Calculated properties

Compound & Symmetry & Functional & Lowest optical phonon frequency at Γ (imaginary shown as negative) [cm^-1] \\
\hline
FrKBr$_2$ & R$\bar{3}$m & r²SCAN & 51.93 \\